When V<sub>Sn</sub><sup>0</sup> (site 1 of 3) in ordered Sn<sub>0.25</sub>Si<sub>0.75</sub> (No. 6) (supercell of 24 atoms, under silicon-rich conditions) is calculated with GGA-PBEsol, the formation energy is 1.13 eV.
When V<sub>Sn</sub><sup>0</sup> in ZrSnS<sub>3</sub>Se (No. 44) (vs. pure elements, 24 atoms/cell) is calculated with HSE06 (remark: doubtful: it includes the strain energy of another functional's geometry), the formation energy is 3.09 eV.
When Hf<sub>i</sub><sup>0</sup> in MgY<sub>2</sub>HfO<sub>6</sub> (No. 146) (vs. pure elements, 40 atoms/cell) is calculated with r2SCAN-L (remark: doubtful: it includes the strain energy of another functional's geometry), the formation energy is 6.24 eV.
We ran r²SCAN on V<sub>H</sub><sup>0</sup> in RbGaPH (No. 156) (vs. pure elements, 36 atoms/cell) and found that its formation energy is 0.89 eV.
When P<sub>In</sub><sup>0</sup> (site 2 of 4) in In<sub>4</sub>AlPSb<sub>4</sub> (No. 160) (vs. pure elements, 30 atoms/cell) is calculated with r²SCAN, the formation energy is 2.61 eV.
When V<sub>Co</sub><sup>0</sup> in Co<sub>3</sub>AuSb<sub>12</sub> (No. 148) (vs. pure elements, 32 atoms/cell) is calculated with r²SCAN, the formation energy is 1.40 eV.
When Vac<sub>O</sub><sup>0</sup> in InVO<sub>4</sub> (No. 63) (μ_O at the O-rich limit) is calculated with r2SCAN+U, the formation energy is 4.67 eV.
When a neutral Si vacancy (next to 3 Ge and 1 Si) in Sn3Ge5Si4 (Cm) (36-atom cell, from the pure elements) is calculated with GGA-PBEsol (remark: doubtful), the formation energy is 0.92 eV.
When a neutral Ru vacancy in Y5Ru2O12 (C2/m) (Ru-rich) is calculated with r²SCAN, the formation energy is 6.01 eV.
When V<sub>Ge</sub><sup>0</sup> (next to 3 Co and 7 Ni) in CoNiGe (No. 26) (vs. pure elements, 24 atoms/cell) is calculated with HSE06 (remark: doubtful: it includes the strain energy of another functional's geometry), the formation energy is -2.50 eV.
We ran GGA-PBEsol on V<sub>Se</sub><sup>0</sup> in Li<sub>2</sub>SrSe<sub>2</sub> (No. 164) (vs. pure elements, 30 atoms/cell) and found that its formation energy is 4.53 eV.
We ran GAM on V<sub>Pd</sub><sup>0</sup> (12-fold site) in Y<sub>2</sub>Pd<sub>6</sub>B (No. 123) (vs. pure elements, 36 atoms/cell) (remark: doubtful: it includes the strain energy of another functional's geometry) and found that its formation energy is 2.27 eV.
When V<sub>Br</sub><sup>0</sup> in Tl<sub>5</sub>Te<sub>2</sub>Br (No. 140) (vs. pure elements, 32 atoms/cell) is calculated with GGA-PBEsol, the formation energy is 2.46 eV.
We ran GGA-PBEsol on V<sub>Li</sub><sup>0</sup> in LiLa<sub>2</sub>CuO<sub>2</sub>S<sub>2</sub> (No. 115) (vs. pure elements, 32 atoms/cell) and found that its formation energy is 2.47 eV.
When a neutral Hg-on-Sb antisite in Hg2Sb2O7 (Fd-3m) (44-atom cell, from the pure elements) is calculated with PET-OMat-S+D3(BJ) (machine-learned potential), the formation energy is 7.41 eV.
When a neutral Co-on-Hf antisite (20-fold site) in Hf3Co7Ni2 (C2/m) (36-atom cell, from the pure elements) is calculated with GGA-PBEsol, the formation energy is 3.75 eV.
We ran HSE06 on N<sub>i</sub><sup>0</sup> in ScHf<sub>3</sub>N<sub>2</sub> (No. 164) (vs. pure elements, 36 atoms/cell) (remark: doubtful: it includes the strain energy of another functional's geometry) and found that its formation energy is -3.69 eV.
When V<sub>Cr</sub><sup>0</sup> in Cr<sub>2</sub>Al (No. 139) (μ_Cr at the Cr-rich limit) is calculated with r²SCAN, the formation energy is 1.66 eV.
We ran r2SCAN+D4 on V<sub>As</sub><sup>0</sup> (site 1 of 2) in Ga<sub>6</sub>P<sub>3</sub>As<sub>2</sub>Sb (No. 8) (vs. pure elements, 36 atoms/cell) (remark: doubtful: it includes the strain energy of another functional's geometry) and found that its formation energy is 3.08 eV.
We ran rev-vdW-DF2 on V<sub>S</sub><sup>0</sup> (next to 1 Ta) in a sheet of TaSnPtS<sub>6</sub> (vs. pure elements, 27 atoms/cell) (remark: doubtful: it includes the strain energy of another functional's geometry) and found that its formation energy is 1.40 eV.
When V<sub>Na</sub><sup>0</sup> (site 1 of 2) in KNa<sub>2</sub>YCl<sub>6</sub> (No. 146) (vs. pure elements, 30 atoms/cell) is calculated with r2SCAN+D3(BJ), the formation energy is 5.56 eV.
When V<sub>In</sub><sup>0</sup> in Ta<sub>4</sub>InC<sub>2</sub>As (No. 187) (vs. pure elements, 32 atoms/cell) is calculated with GGA-PBEsol, the formation energy is 2.26 eV.
When a neutral Ga vacancy (next to 5 Ga) in BaIrGa6 (P4/mmm) (32-atom cell, from the pure elements) is calculated with r²SCAN, the formation energy is 1.28 eV.
When Vac<sub>P</sub><sup>0</sup> in VPO<sub>4</sub>F (No. 2) (vs. pure elements, 28 atoms/cell) is calculated with GGA-PBEsol, the formation energy is 6.43 eV.